First-principles data

Q: What does r²SCAN+rVV10 give for the (20-1) facet of Sb2Se3 (space group C2/m) (top layer SbSe, then Se and Sb, from the bulk band edges)?
A: The surface EA is 4.14 eV.
In the lab, Sb2Se3 (Pnma) shows a surface electron affinity of 4.15 eV.